compound; symmetry; method; cell volume V [Å³]; number of formula units Z
hexagonal Mo3NaSe3; P63/m; DFT-PBEsol; 285.7; 2